First-principles data

Task: estimate the PET-OMat-S (machine-learned potential) result for Ru5Cu2Al3 in P2/m.
Answer: unit-cell volume (10 atoms) 133.0 Å³

Task: estimate the PBEsol result for hexagonal LiYbPb in P-6m2.
Answer: unit cell volume 216.7 Å³ and number of atoms in the cell 9

Task: estimate the PBEsol result for tetragonal Fe2Ni in I4/mmm.
Answer: cell volume 65.24 Å³ and number of formula units Z 2

Task: estimate the r2SCAN result for monoclinic KH2N in P21/m.
Answer: conventional cell volume (8 atoms) 104.7 Å³

Q: What does r²SCAN+rVV10 give for orthorhombic Y2Si3 in Immm?
A: The conventional cell volume is 429.6 Å³ and the number of formula units Z is 4.

Task: estimate the PET-MAD-S 1.6+D3(BJ) (machine-learned potential) result for trigonal SnC in P3m1.
Answer: cell volume (10 atoms) 159.2 Å³

Q: What does r²SCAN+rVV10 give for orthorhombic Ga3AlP2Sb2 in Pmm2?
A: The volume of the conventional unit cell (8 atoms) is 193.2 Å³.

Task: estimate the SevenNet-0 (machine-learned potential) result for InLi7O4 in C2/m.
Answer: unit cell volume 310.7 Å³, number of formula units Z 2 and volume per atom 12.94 Å³

Q: What does r²SCAN+rVV10 give for ZrO2SCl4 in P-1?
A: The volume of the unit cell (Z = 2) is 375.0 Å³.

Task: estimate the r²SCAN+D4 result for hexagonal LaF3 in P63/mmc.
Answer: unit-cell volume 101.7 Å³, number of formula units Z 2 and volume per atom 12.71 Å³

Q: What does r2SCAN give for triclinic Pd7Al in P-1?
A: The unit-cell volume is 117.6 Å³ and the number of formula units Z is 1.

Task: estimate the r2SCAN result for monoclinic Zr4BN in P2/m.
Answer: volume of the conventional unit cell (6 atoms) 105.4 Å³

Q: What does r²SCAN+rVV10 give for Ca2MgSb2 in P21/c?
A: The unit cell volume is 595.4 Å³, the number of atoms in the cell is 20 and the volume per atom is 29.77 Å³.

Task: estimate the r2SCAN result for monoclinic HfZr3O8 in C2/m.
Answer: unit cell volume 306.3 Å³ and number of atoms in the cell 24

Q: What does PBEsol+U give for ferruccite (NaBF4) in Cmcm?
A: The volume of the conventional unit cell is 280.5 Å³ and the number of atoms in the cell is 24.

Task: estimate the PBEsol result for orthorhombic In2SMoO8 in Cmmm.
Answer: unit cell volume (Z = 2) 266.3 Å³

Task: estimate the HSE06+D3 result for orthorhombic TlGaO2(OH)F·H2O in Cmc21.
Answer: conventional cell volume 398.8 Å³ and number of formula units Z 4

Q: What does r²SCAN+rVV10 give for monoclinic CsKTl2Br4 in P2/m?
A: The unit cell volume (8 atoms) is 309.0 Å³ and the volume per atom is 38.62 Å³.

Task: estimate the LDA result for tetragonal Mn2SeTe in P4mm.
Answer: unit-cell volume 75.36 Å³ and number of atoms in the cell 4

Task: estimate the r²SCAN+rVV10 result for LiMg2InTe4 in I-42m.
Answer: volume of the unit cell (16 atoms) 529.6 Å³

Q: What does r2SCAN give for WNiRu in P4/nmm?
A: The unit-cell volume (6 atoms) is 81.18 Å³.

Task: estimate the r2SCAN result for tetragonal ReAlPb in I4mm.
Answer: unit cell volume (Z = 2) 105.7 Å³

Task: estimate the r²SCAN+rVV10 result for orthorhombic Y3SbS in Cmcm.
Answer: volume of the unit cell (20 atoms) 511.6 Å³

Q: What does r²SCAN+rVV10 give for Tl2HgSbS4 in C2?
A: The unit cell volume is 403.2 Å³ and the number of atoms in the cell is 16.

Task: estimate the PBEsol result for InAlPAs in Cm.
Answer: cell volume V 383.6 Å³ and number of formula units Z 4

Q: What does r²SCANh give for α-WO3 in P4/nmm?
A: The cell volume V (Z = 2) is 110.6 Å³.

Q: What does PBEsol give for rhombohedral CuCoS2 in R-3m?
A: The unit cell volume (hexagonal axes, 12 atoms) is 186.4 Å³.

Task: estimate the r²SCAN+rVV10 result for tetragonal InAlP2 in I-42d.
Answer: unit cell volume 363.8 Å³ and number of formula units Z 4

Q: What does r²SCAN+rVV10 give for monoclinic MgRu15C64O64 in C2/m?
A: The unit-cell volume (288 atoms) is 4375 Å³.

Task: estimate the r²SCAN+rVV10 result for 4Hb-TaS2.
Answer: unit cell volume 232.1 Å³ and number of atoms in the cell 12

Q: What does r²SCAN+rVV10 give for orthorhombic Rb3Ni6S8 in Amm2?
A: The unit-cell volume is 767.7 Å³, the number of atoms in the cell is 34 and the volume per atom is 22.58 Å³.

Task: estimate the PBEsol result for monoclinic Hf3TiTa4Cr4 in P2/m.
Answer: conventional cell volume 194.9 Å³ and number of formula units Z 1